Simulation summary

optB86b-vdW run on TaSe2 (Fmm2, no. 42), (010) plane strained biaxially by +1% finished: DOS near EF (about ±0.2 eV) = 0.837 states/eV per atom, avg. Fermi velocity vF = 2.579 10⁵ m/s
r2SCAN+SOC run on BaPtPdAl2 (Cmme), (110) surface, 8.9 Å film finished: DOS near EF (about ±0.2 eV) = 0.469 states/eV per atom
DFT-LDA run on Mn2IrZn2PtAl2 (P-4m2, no. 115) finished: DOS near EF (about ±0.2 eV) = 0.276 states/eV per atom, spin polarization ratio near the Fermi energy = 43.41 %, maximum local spin moment = 3.319 Bohr magnetons
r2SCAN+SOC run on Pd5Sn (R32, no. 155) finished: DOS near EF (about ±0.2 eV) = 0.578 states/eV per atom